Simulation summary

When Sb on Sn's site in Ba3SnTeS4 (Cmcm) (in the growth that favours it most) is calculated with r²SCAN+rVV10 with HSE06 band edges (remark: further charges may be stable), the formation energy with Fermi level at valence band top (charge +1) is -0.31 eV, the formation energy with Fermi level at valence band top (charge 0) is 1.27 eV and the formation energy with Fermi level at valence band top (charge -1) is 2.79 eV. When BiCu6O8 (Fm-3m) is calculated with DFT (r2SCAN), the highest mode slope is 6.5 cm-1/GPa, the highest mode Gruneisen parameter is 1.72, the least Gruneisen parameter of modes from 50 cm-1 is -1.0 and the bulk modulus is 139 GPa.